[DFT (r2SCAN)] Al2Ba [No. 227]: Ba 5d PDOS at E_F (states/eV/Ba atom) = 0.51, Al 3p PDOS at E_F (states/eV/Al atom) = 0.41
[r2SCAN+rVV10] SSeTa [No. 156]: Ta 5d PDOS at E_F (states/eV/Ta atom) = 1.12, Se 4p PDOS at E_F (states/eV/Se atom) = 0.18, S 3p PDOS at E_F (states/eV/S atom) = 0.20
[DFT (r2SCAN)] Sc2Cu2Si3 [Cmcm]: Sc 3d PDOS at E_F (states/eV/Sc atom) = 0.50, Cu 3d PDOS at E_F (states/eV/Cu atom) = 0.069, Si 3p PDOS at E_F (states/eV/Si atom) = 0.15
[DFT (r2SCAN)] FePd6Te [P4/mmm]: Fe 3d PDOS at E_F (states/eV/Fe atom) = 0.87, Pd 4d PDOS at E_F (states/eV/Pd atom) = 0.71, Te 5s PDOS at E_F (states/eV/Te atom) = 0.032, Te 5p PDOS at E_F (states/eV/Te atom) = 0.96
[r2SCAN+rVV10] BiCs2Pb [No. 57]: Pb 6s PDOS at E_F (states/eV/Pb atom) = 0.038, Pb 6p PDOS at E_F (states/eV/Pb atom) = 0.33, Bi 6s PDOS at E_F (states/eV/Bi atom) = 0.003, Bi 6p PDOS at E_F (states/eV/Bi atom) = 0.097
[DFT (r2SCAN)] Ca3Ni4P4 [No. 71]: Ca 3d PDOS at E_F (states/eV/Ca atom) = 0.27, Ni 3d PDOS at E_F (states/eV/Ni atom) = 0.75, P 3p PDOS at E_F (states/eV/P atom) = 0.42
[DFT (r2SCAN)] Mg2Ni2Sc3 [No. 65]: Sc 3d PDOS at E_F (states/eV/Sc atom) = 0.82, Ni 3d PDOS at E_F (states/eV/Ni atom) = 0.28
[r2SCAN+rVV10] Ag2S4SbSn [No. 31]: Ag 4d PDOS at E_F (states/eV/Ag atom) = 0.34, Sn 5s PDOS at E_F (states/eV/Sn atom) = 0.22, Sn 5p PDOS at E_F (states/eV/Sn atom) = 0.15, Sb 5s PDOS at E_F (states/eV/Sb atom) = 0.040, Sb 5p PDOS at E_F (states/eV/Sb atom) = 0.19, S 3p PDOS at E_F (states/eV/S atom) = 0.49
[DFT (r2SCAN)] Sc2Co3Si5 [C2/c]: Sc 3d PDOS at E_F (states/eV/Sc atom) = 0.37, Co 3d PDOS at E_F (states/eV/Co atom) = 0.42, Si 3p PDOS at E_F (states/eV/Si atom) = 0.12
[DFT (r2SCAN)] Ba2Ga2Sn3 [No. 12]: Ba 5d PDOS at E_F (states/eV/Ba atom) = 0.27, Ga 4s PDOS at E_F (states/eV/Ga atom) = 0.041, Ga 4p PDOS at E_F (states/eV/Ga atom) = 0.17, Sn 5s PDOS at E_F (states/eV/Sn atom) = 0.053, Sn 5p PDOS at E_F (states/eV/Sn atom) = 0.37
[DFT (r2SCAN)] BiMg3Y4 [No. 166]: Y 4d PDOS at E_F (states/eV/Y atom) = 1.06, Bi 6s PDOS at E_F (states/eV/Bi atom) = 0.049, Bi 6p PDOS at E_F (states/eV/Bi atom) = 0.14
[DFT (r2SCAN)] AuIrMg2 [No. 139]: Ir 5d PDOS at E_F (states/eV/Ir atom) = 0.32, Au 5d PDOS at E_F (states/eV/Au atom) = 0.037
[DFT (r2SCAN)] Co2NbZr [No. 11]: Zr 4d PDOS at E_F (states/eV/Zr atom) = 0.68, Nb 4d PDOS at E_F (states/eV/Nb atom) = 0.65, Co 3d PDOS at E_F (states/eV/Co atom) = 0.44
[DFT (r2SCAN)] Co4Sn5 [No. 11]: Co 3d PDOS at E_F (states/eV/Co atom) = 0.48, Sn 5s PDOS at E_F (states/eV/Sn atom) = 0.022, Sn 5p PDOS at E_F (states/eV/Sn atom) = 0.13
[DFT (r2SCAN)] BiRh3 [No. 221]: Rh 4d PDOS at E_F (states/eV/Rh atom) = 0.46, Bi 6s PDOS at E_F (states/eV/Bi atom) = 0.022, Bi 6p PDOS at E_F (states/eV/Bi atom) = 0.013
[DFT (r2SCAN)] IrNbSi [No. 11]: Nb 4d PDOS at E_F (states/eV/Nb atom) = 0.71, Ir 5d PDOS at E_F (states/eV/Ir atom) = 0.32, Si 3p PDOS at E_F (states/eV/Si atom) = 0.076
[DFT (r2SCAN)] Sc5Zr [No. 189]: Sc 3d PDOS at E_F (states/eV/Sc atom) = 0.79, Zr 4d PDOS at E_F (states/eV/Zr atom) = 1.27
[DFT (r2SCAN)] AgLa3Pt8 [No. 160]: La 5d PDOS at E_F (states/eV/La atom) = 0.47, La 4f PDOS at E_F (states/eV/La atom) = 0.060, Pt 5d PDOS at E_F (states/eV/Pt atom) = 0.43, Ag 4d PDOS at E_F (states/eV/Ag atom) = 0.029
[DFT (r2SCAN)] AsMn2Pd8 [No. 123]: Mn 3d PDOS at E_F (states/eV/Mn atom) = 0.15, Pd 4d PDOS at E_F (states/eV/Pd atom) = 0.25, As 4s PDOS at E_F (states/eV/As atom) = 0.047, As 4p PDOS at E_F (states/eV/As atom) = 0.24
[DFT (r2SCAN)] YIrCuSi2 [I-4m2]: Y 4d PDOS at E_F (states/eV/Y atom) = 0.71, Ir 5d PDOS at E_F (states/eV/Ir atom) = 0.76, Cu 3d PDOS at E_F (states/eV/Cu atom) = 0.19, Si 3p PDOS at E_F (states/eV/Si atom) = 0.34
[DFT (r2SCAN)] Au4Ga3La2Sb [No. 115]: Sb 5p PDOS at E_F (states/eV/Sb atom) = 0.37
[DFT (r2SCAN)] Co5RhGa6 [Cmmm]: Co 3d PDOS at E_F (states/eV/Co atom) = 0.42, Rh 4d PDOS at E_F (states/eV/Rh atom) = 0.25, Ga 4s PDOS at E_F (states/eV/Ga atom) = 0.012, Ga 4p PDOS at E_F (states/eV/Ga atom) = 0.12
[r2SCAN+rVV10] Pt2RhS6 [C2/m]: Pt 5d PDOS at E_F (states/eV/Pt atom) = 0.15, Rh 4d PDOS at E_F (states/eV/Rh atom) = 0.58, S 3p PDOS at E_F (states/eV/S atom) = 0.37
[DFT (r2SCAN)] Au2LaZn4 [No. 65]: La 5d PDOS at E_F (states/eV/La atom) = 0.93, La 4f PDOS at E_F (states/eV/La atom) = 0.11, Au 5d PDOS at E_F (states/eV/Au atom) = 0.065, Zn 3d PDOS at E_F (states/eV/Zn atom) = 0.006